First-principles data

r²SCAN run on Nb-Ir-Pt compound Nb5Ir4Pt (P4/mmm), recoil-free γ-ray resonance absorption by iridium-193 finished: mean isomer shift δ with respect to metallic iridium = 1.12 mm/s